r2SCAN-L run on hexagonal ordered Zr1.5Ti1.5Sn in P-6m2, hexagonal finished: unit-cell volume (8 atoms) = 162.0 Å³
GGA-PBEsol run on Mo8SiGe3 in P422 finished: unit-cell volume = 178.1 Å³, number of atoms in the cell = 12
r2SCAN+rVV10 run on monoclinic FeIrAl intermetallic in C2/m, monoclinic finished: unit-cell volume = 157.1 Å³, number of formula units Z = 4, volume per atom = 13.09 Å³
SCAN+rVV10 run on cubic CsAt in Pm-3m, cubic finished: unit-cell volume (2 atoms) = 100.6 Å³, volume per atom = 50.31 Å³
optB86b-vdW run on PtTe2 in P-3m1 finished: unit-cell volume (Z = 1) = 75.09 Å³
GGA-PBEsol run on Fe2Ni in C2/m finished: unit-cell volume (12 atoms) = 130.3 Å³
r²SCAN run on tetragonal lithium magnesium hydride Li2MgH4 in I4/mmm, tetragonal finished: unit-cell volume (14 atoms) = 143.4 Å³, volume per atom = 10.24 Å³
HSEsol run on tetragonal CaNb2Pt2 intermetallic in I4/mmm, tetragonal finished: unit-cell volume = 201.2 Å³, number of atoms in the cell = 10
r²SCAN run on KGd2CuMo4O16 in C2/c finished: unit-cell volume = 1295 Å³, number of formula units Z = 4
r²SCAN run on tetragonal Sc3TiAs2S2 in P4/mmm, tetragonal finished: unit-cell volume (Z = 1) = 148.9 Å³, volume per atom = 18.61 Å³
r2SCAN+rVV10 run on Ga2SbAs3 in Cmc21 finished: unit-cell volume = 606.2 Å³, number of formula units Z = 4, volume per atom = 25.26 Å³
GGA-PBE run on orthorhombic lead cadmium selenide PbCd2Se3 in Imm2, orthorhombic finished: unit-cell volume = 402.4 Å³, number of atoms in the cell = 12